Simulation summary

formula	space group	case	theory	remark	result
VHf$_{2}$Ba$_{3}$O$_{9}$	P-3m1, No. 164	neutral Hf$_{i}$ center, 30-atom cell	r²SCAN	doubtful	D(E) averaged from about 0.4 eV below to about 0.4 eV above E$_{F}$ 0.146 states/eV per atom
C$_{28}$H$_{16}$Cu$_{2}$FeN$_{12}$	P-1, No. 2	Si$_{N}$ center, site 2i at 0.12 0.09 0.86	DD-RSH-CAM	-	(0/1−) charge transition level above the VBM 3.74 eV; (0/1−) charge transition level below the CBM 1.40 eV
non-crystalline silver-arsenic-sulfur (10 at.% Ag, 17 at.% As and 73 at.% S)	-	-	r²SCAN+rVV10	a learned potential made the glass; its conductivities tend to be high	κ$_{min}$ (Cahill-Pohl, 300 K) 0.37 W/m·K; high-temperature limit of the Cahill-Pohl minimum thermal conductivity 0.38 W/m·K; speed of sound (longitudinal) 2.84 km/s; shear-wave velocity V$_{S}$ 1.47 km/s
ordered Ta$_{2}$Ge$_{0.5}$Si$_{0.5}$	I422, No. 97	on the lattice of Hf4GeSi	HSE06	-	D(E) averaged from about 0.2 eV below to about 0.2 eV above E$_{F}$ 0.442 states/eV per atom
Mo$_{2}$AgYO$_{8}$	I-4m2, No. 119	-	r²SCAN	-	average atomic basin volume of silver from Bader analysis 16.8 Å³; average atomic basin volume of yttrium from Bader analysis 12.4 Å³; average atomic basin volume of molybdenum from Bader analysis 10.9 Å³; average atomic basin volume of oxygen from Bader analysis 15.7 Å³
PtW$_{3}$	Pm-3n, No. 223	-	PBEsol	-	ΔH$_{f}$ -0.01 eV per atom
AgYSrSe$_{3}$	P2$_{1}$/m, No. 11	-	r²SCAN+rVV10	-	main component V$_{zz}$ of the EFG tensor at Ag 3.14 ×10²¹ V/m²; quadrupole asymmetry parameter for silver 0.08; main component V$_{zz}$ of the EFG tensor at Sr -1.80 ×10²¹ V/m²; quadrupole asymmetry parameter for strontium 0.76; unsigned quadrupole coupling constant (QCC) of Sr 13.3 MHz; highest-frequency Sr NQR line 2.11 MHz
MnW$_{2}$B$_{2}$	P4/mbm, No. 127	-	r²SCAN	-	modulus of rigidity (G) 207 GPa; Young's modulus of elasticity 510 GPa